Computed values

We ran linear response in r2SCAN on CoIn3 in No. 136 and found that its electron-phonon coupling strength from r²SCAN with any correction for spin-orbit interaction is 0.20.